| compound | symmetry | theory | remark | result | lab value |
|---|---|---|---|---|---|
| C2/m As2Te3(001) deposited on P6_3/mmc MoTe2(0001) | - | r2SCAN+rVV10 | - | ideal work of separation (W_sep) 0.288 J m⁻²; shortest interatomic distance across the interface 3.42 Å; interface dipole barrier 0.133 eV | - |
| HfTiN | C2/m | r2SCAN | - | volume-normalized absorption cross section of a small nanosphere in water (400–700 nm) 16 μm²/μm³; volume-normalized absorption cross section of a small nanosphere in water (700–1350 nm) 6.5 μm²/μm³ | - |
| Tl2SnI6 | Fm-3m | r2SCAN | - | calculated band gap 0.15 eV | - |
| elpasolite Cs2NaErBr6 | - | r2SCAN+rVV10 | - | average volume per atom 34.8 A^3/atom | - |
| amorphous Zr67Ge5Te28 oxide | - | r2SCAN+rVV10 | a learned potential made the glass | isochoric specific heat capacity from harmonic phonons at 500 K 0.506 J/(g K); isochoric specific heat capacity from harmonic phonons at 600 K 0.522 J/(g K) | - |
| NiRuP | P4/nmm | r2SCAN | - | Vzz at the Ni nucleus -1.07 ×10²¹ V/m²; quadrupole asymmetry parameter for nickel 0.36; unsigned quadrupole coupling constant (QCC) of Ni 4.20 MHz; frequency of the uppermost Ni NQR line 2.15 MHz; Vzz at the Ru nucleus 2.56 ×10²¹ V/m²; quadrupole asymmetry parameter for ruthenium 0.47 | - |
| HfZr3Ir4As4 | P-43m | PET-OMAD-S (machine-learned potential) | - | vt (polycrystal) 2.063 km/s; Debye temperature from elastic constants 259.5 K | - |
| F-43m CdSe(110) deposited on Pbcm PbO(100) | - | r2SCAN+rVV10 | - | ideal work of separation (W_sep) 0.25 J m⁻²; shortest interatomic distance across the interface 3.64 Å; interface dipole barrier 0.25 eV | - |
| NdMoO4Cl | Pbam | r2SCAN | - | electron effective mass m* 2.50 m₀ | - |
| cobalt metastannate | R3c | r2SCAN+U | - | max. atomic-sphere spin moment ms 2.57 μ_B; mean spin-splitting energy over the uppermost 1 eV of the occupied bands 0.026 eV; average spin splitting in the lowest 1 eV of unoccupied states 0.00 eV; stabilization energy of the best altermagnetic state over the best competing magnetic state 5.2 meV per magnetic atom | - |
| SrCaBi2O6 | R3 | LDA | - | electron effective mass m* 0.44 m₀ | - |
| cadmium oxide | P6_3/mmc | r2SCAN | - | average phonon frequency 244 cm-1; first-moment Debye temperature 469 K; widest gap in the phonon density of states 32 cm-1; phonon zero-point energy EZP 45.4 meV per atom; constant-volume specific heat capacity at 298 K 0.337 J/(g K) | CdO (NaCl structure, Fm-3m): Debye temperature 255 K (diffraction, divalent-ion scattering factors, X-ray Debye-Waller factors) |
| RbRhAs2O7 | P-1 | r2SCAN shifted to the HSE06 gap | - | long-wavelength index of refraction 1.89; electronic contribution to the dielectric constant 3.59; n(589 nm) 1.95; Δn (long-wavelength limit) 0.057; birefringence Δn at 589 nm 0.065; Abbe number 21 | - |
| Ba2AsSe | I41/amd | HSE06 | - | calculated minimum vertical gap between the valence and conduction bands 0.93 eV; calculated Eg (with SOC) 0.87 eV | - |
| W3Cr2 | P4/mmm | r2SCAN | - | incompressibility 295 GPa | - |
| ZnIn2SnF6 | R-3 | r2SCAN | - | unsigned quadrupole coupling constant (QCC) of In 294 MHz; frequency of the uppermost In NQR line 49.0 MHz; Vzz at the Sn nucleus -15.6 ×10²¹ V/m²; quadrupole asymmetry parameter for tin 0.00; Vzz at the F nucleus -4.72 ×10²¹ V/m²; quadrupole asymmetry parameter for fluorine 0.95 | - |